1. Lu1 O2 P2 Y1 Zn2 (P2/m, #10): HSE calculated electronic band gap 1.9 eV
2. Ba2EuNpO6 (P21/c): HSE calculated electronic band gap 1.4 eV
3. Ba3 O15 Ta4 Ti1 (Pc, #7): HSE calculated electronic band gap 3.9 eV
4. Ce1 Cs3 Pm3 S8 (R3̄m, #166): HSE (remark: 4f levels left out) calculated electronic band gap 2.5 eV